Calculated properties

- CuAgB2S4 [I-4, no. 82]: DFT-LDA volume of the conventional unit cell 230.3 Å³, number of atoms in the cell 16
- Li7Si2 [R-3m]: GGA-PBEsol volume of the unit cell (hexagonal axes) 379.1 Å³, number of atoms in the cell 27, volume per atom 14.04 Å³